Computed values

## SrBaNF [R3m]
DFT (r2SCAN) results
√⟨u²⟩ per Cartesian component for Ba at 298 K: 0.098 Å
√⟨u²⟩ per Cartesian component for Sr at 298 K: 0.097 Å
√⟨u²⟩ per Cartesian component for N at 298 K: 0.106 Å
√⟨u²⟩ per Cartesian component for F at 298 K: 0.141 Å

## Na(110)/HfSi(210) interface
r2SCAN+rVV10 results
ideal work of separation: 1.01 J m-2
work of adhesion W$_{ad}$ (at most 2γ_metal): 0.53 J m-2
contact angle: 0 deg
interface distance d$_{int}$: 2.36 Å